{"compound": "ZnCaBaP₂", "space_group": "#36", "method": "r2SCAN+rVV10", "rms vibrational amplitude of barium along a single axis at T = 298 K [angstrom]": 0.105, "rms vibrational amplitude of calcium along a single axis at T = 298 K [angstrom]": 0.107, "rms vibrational amplitude of zinc along a single axis at T = 298 K [angstrom]": 0.106, "rms vibrational amplitude of phosphorus along a single axis at T = 298 K [angstrom]": 0.100}
{"compound": "rutile germanium dioxide", "space_group": "#136", "system": "N incorporated on the O sublattice (N(O))", "method": "HSE06", "remark": "N_O(+5) can rearrange into a lower defect; N_O(+5) may not be converged; the host may rearrange around N_O(+5); shallow levels aren't counted", "highest charge state in which the defect is stable [e]": 5}
{"compound": "Ag₂IrY₃", "space_group": "#164", "method": "HSE06", "lowest optical phonon frequency at Γ (imaginary shown as negative) [cm^-1]": 64.44}
{"compound": "C₆H₂O₂Br₄", "space_group": "#14", "method": "r2SCAN+rVV10", "energy spacing of the two uppermost valence bands [eV]": 0.00}